First-principles data

* monoclinic Zr₃Cu₂Tl₂S₈ in C2/m, No. 12: r²SCAN with spin–orbit coupling energy separation of the spin-split valence bands 0.00 meV, valence-band spin-splitting coefficient α 0.00 eV Å, conduction band spin-splitting energy 0.00 meV, SOC-induced spin-splitting parameter α (conduction band) 0.00 eV Å
* triclinic C₁₈H₁₇Cl₂NO₅ in P1, No. 1: r²SCAN with spin–orbit coupling energy separation of the spin-split valence bands 0.00 meV, conduction band spin-splitting energy 0.00 meV
* monoclinic Bi₂Ba₂O₂Se₃ in C2/m, No. 12: r²SCAN with spin–orbit coupling energy separation of the spin-split valence bands 0.00 meV, valence-band spin-splitting coefficient α 0.00 eV Å, conduction band spin-splitting energy 0.00 meV, SOC-induced spin-splitting parameter α (conduction band) 0.00 eV Å
* Pb2BiSbO8 in Cmmm: r²SCAN with spin–orbit coupling energy separation of the spin-split valence bands 0.00 meV, valence-band spin-splitting coefficient α 0.00 eV Å, conduction band spin-splitting energy 0.00 meV, SOC-induced spin-splitting parameter α (conduction band) 0.00 eV Å